Crystal	Space group	System	Functional	Remark	Result	observed
V2Zr2CN3	No. 65	-	PBEsol	-	DOS near EF (about ±0.2 eV) 0.536 states/eV per atom; VRH shear modulus G 166.4 GPa; E_VRH 412.5 GPa; Poisson's ratio (Voigt–Reuss–Hill average) 0.239; speed of sound (longitudinal, polycrystalline) 8.528 km/s; polycrystalline transverse sound velocity 4.994 km/s	-
SnCdAsSb	No. 160	+1.5% uniaxial strain along [0001]	r2SCAN	-	DOS near EF (about ±0.2 eV) 0.041 states/eV per atom; strain energy Es 1.458 meV per atom; uniaxial stress (tension positive) 0.969 GPa	-
NiPt5Ge3	No. 38	at 3 GPa	PBEsol	-	DOS near EF (about ±0.2 eV) 0.265 states/eV per atom	-
Mo3Ti4	No. 12	-	LDA	-	DOS near EF (about ±0.2 eV) 1.329 states/eV per atom	-
BiCuAg	No. 139	-1.2% uniaxial strain along [100]	LDA	-	DOS near EF (about ±0.2 eV) 0.413 states/eV per atom; strain energy Es 0.531 meV per atom; uniaxial stress (tension positive) -0.830 GPa	-
La3MgO	No. 221	-	WC	doubtful	DOS near EF (about ±0.2 eV) 0.678 states/eV per atom	-
AgAu2SrGe	No. 44	-	r2SCAN+SOC	-	DOS near EF (about ±0.2 eV) 0.412 states/eV per atom	-
S	No. 221	-	r2SCAN	-	DOS near EF (about ±0.2 eV) 0.436 states/eV per atom	-
FeTiO3	No. 166	on the lattice of TiRuO3	v2-sregTM	-	DOS near EF (about ±0.2 eV) 1.353 states/eV per atom; spin polarization P close to the Fermi level 3.40 %; highest spin moment of any atom 2.359 μB	unstrained FeTiO3 (ilmenite, R-3): ordered moment = 4 μB (for Fe)
Mn3CoNi4	I4/mmm	-	r2SCAN	-	DOS near EF (about ±0.2 eV) 0.666 states/eV per atom; spin polarization P close to the Fermi level -20.25 %; highest spin moment of any atom 3.409 μB	-
HfVInC	P-3m1	-	MS-PBEl	-	DOS near EF (about ±0.2 eV) 0.538 states/eV per atom	-
Ga2Al2P3Bi	No. 156	-	PBEsol+D3	-	DOS near EF (about ±0.2 eV) 0.147 states/eV per atom	-
Mn2B2Ge	No. 65	-	r2SCAN	-	DOS near EF (about ±0.2 eV) 0.714 states/eV per atom; spin polarization P close to the Fermi level -34.33 %; highest spin moment of any atom 2.110 μB	-
TiZr3C	No. 221	-	r2SCAN+D3(BJ)	-	DOS near EF (about ±0.2 eV) 1.198 states/eV per atom; polarization-averaged intraband plasma energy 3.494 eV; bulk resistivity × MFP, directional mean 11.77 10⁻¹⁶ Ω m²	-
Bi4CuPd3Sr2	No. 115	-2.4% uniaxial strain along [100]	optB86b-vdW	-	DOS near EF (about ±0.2 eV) 0.450 states/eV per atom	-
BiMnCa2O6	No. 12	-2.4% uniaxial strain along [010]	v2-sregTM	-	DOS near EF (about ±0.2 eV) 0.215 states/eV per atom; spin polarization P close to the Fermi level 15.10 %; highest spin moment of any atom 2.717 μB	-